## K2MnAgH6 in Fm-3m
r²SCAN results
net magnetic moment: 4.0 μB per formula unit

## lead sesquioxide in No. 14
r²SCAN results
net magnetic moment: 0.00 μB per formula unit

## CdCuGd in No. 189
HSE03 results
remark: another spin order may be lower
net magnetic moment: 7.58 μB per formula unit

## CoMoTaTi in No. 44
SOGGA11 results
net magnetic moment: 0.18 μB per formula unit

## CdSiAsP in No. 9
r2SCAN+rVV10 results
net magnetic moment: 0.00 μB per formula unit

## Pd4LiO5 in No. 131
r²SCAN results
net magnetic moment: 0.00 μB per formula unit

## CrIrO4 in Cmmm
r²SCAN results
remark: the magnetic order is undecided
net magnetic moment: 1.39 μB per formula unit

## Ir5NiSi2 in No. 97
r²SCAN results
net magnetic moment: 0.86 μB per formula unit